Co2Pt5Ni3 (space group C2/m, no. 12) by PBEsol+DMFT → largest local d moment surviving at long times in the paramagnet 1.361 Bohr magnetons, largest instantaneous d-shell moment m_inst 1.825 Bohr magnetons, quasiparticle mass renormalization 2.279
inverse Heusler Mn2CoAl by PBEsol+DMFT → largest local d moment surviving at long times in the paramagnet 2.379 Bohr magnetons, largest instantaneous d-shell moment m_inst 2.846 Bohr magnetons
LaIrCo2 (space group R-3m, no. 166), constrained to the LaFeCo2 lattice by PBEsol+DMFT → largest local d moment surviving at long times in the paramagnet 0.686 Bohr magnetons, largest instantaneous d-shell moment m_inst 1.564 Bohr magnetons, quasiparticle mass renormalization 1.951
stannite-type Cu2CoGeSe4 by PBEsol+DMFT → largest local d moment surviving at long times in the paramagnet 2.732 Bohr magnetons, largest instantaneous d-shell moment m_inst 2.806 Bohr magnetons
Zr6AlCrO2 (space group Amm2, no. 38), external pressure of 4 GPa by PBEsol+DMFT → largest local d moment surviving at long times in the paramagnet 0.606 Bohr magnetons, largest instantaneous d-shell moment m_inst 2.198 Bohr magnetons, quasiparticle mass renormalization 1.143
1T-vanadium disulfide, -1.2% [11-20] uniaxial strain by PBEsol+DMFT → largest local d moment surviving at long times in the paramagnet 0.421 Bohr magnetons, largest instantaneous d-shell moment m_inst 1.831 Bohr magnetons, quasiparticle mass renormalization 1.413
Hf2RhAu3 (space group P4mm), (110) surface, 4.9 Å film by PBEsol+DMFT → largest local d moment surviving at long times in the paramagnet 0.014 Bohr magnetons, largest instantaneous d-shell moment m_inst 1.190 Bohr magnetons, quasiparticle mass renormalization 1.013
Sc2MnAuC (space group P4/mmm, no. 123) by PBEsol+DMFT (remark: not the ground state) → largest local d moment surviving at long times in the paramagnet 2.741 Bohr magnetons, largest instantaneous d-shell moment m_inst 3.098 Bohr magnetons
TiTaC (space group P21/m) by PBEsol+DMFT → largest local d moment surviving at long times in the paramagnet 0.129 Bohr magnetons, largest instantaneous d-shell moment m_inst 1.546 Bohr magnetons, quasiparticle mass renormalization 1.085
ZrTiPd2Si2 (space group P-4m2, no. 115), P-4m2 chemical order, 67% hetero-pairs by PBEsol+DMFT → largest local d moment surviving at long times in the paramagnet 0.282 Bohr magnetons, largest instantaneous d-shell moment m_inst 1.656 Bohr magnetons, quasiparticle mass renormalization 1.143
HfRhCoGa (space group F-43m, no. 216) by PBEsol+DMFT → largest local d moment surviving at long times in the paramagnet 0.539 Bohr magnetons, largest instantaneous d-shell moment m_inst 1.471 Bohr magnetons, quasiparticle mass renormalization 1.714
Hf2MoO6 (space group C2/m, no. 12), vanadium substitutional on hafnium, x_V = 25% by PBEsol+DMFT → largest local d moment surviving at long times in the paramagnet 1.932 Bohr magnetons, largest instantaneous d-shell moment m_inst 2.170 Bohr magnetons